Formula; Symmetry; System; Method; Remark; Result
Ba₂SrTeO₆; R3̄, no. 148; Li_Sr, at the defect's most favorable μ limit; r2SCAN with HSE06 band edges; -; energy of defect formation with the Fermi level at the gap centre -0.41 eV
MnCoRuAl; F-43m; -; DFT (r2SCAN); -; "Co–Al nearest-neighbor distance 2.54 angstrom; Mn–Co nearest-neighbor distance 2.54 angstrom; Mn–Ru nearest-neighbor distance 2.54 angstrom"
BaV6O11; P63/mmc; -; LAK; -; total magnetic moment per atom 0.56 Bohr magnetons per atom
V₅Si₃ (100) on a CaO (100) substrate; -; -; r2SCAN+rVV10; this method failed a lab check: work of separation; interfacial work of separation 2.54 J/m2